Calculated properties

r²SCAN with HSE06 band edges run on ZrF4 (space group No. 14), tantalum replacing zirconium (remark: further charges may be stable) finished: zero phonon line (hole capture at charge 0) = 6.28 eV, relaxation energy (hole capture at charge 0) = 1.44 eV, mean phonon energy (hole capture at charge 0) = 72 meV, lower bound on the Huang Rhys factor (hole capture at charge 0) = 20.1, classical barrier to nonradiative capture (hole capture at charge 0) = 4.06 eV, emission peak if radiative (hole capture at charge 0) = 4.84 eV
r²SCAN with HSE06 band edges run on ScInB2O6 (space group No. 148), vacant oxygen site finished: zero phonon line (hole capture at charge +1) = 3.19 eV, relaxation energy (hole capture at charge +1) = 2.00 eV, mean phonon energy (hole capture at charge +1) = 72 meV, lower bound on the Huang Rhys factor (hole capture at charge +1) = 27.8, classical barrier to nonradiative capture (hole capture at charge +1) = 0.18 eV, emission peak if radiative (hole capture at charge +1) = 1.19 eV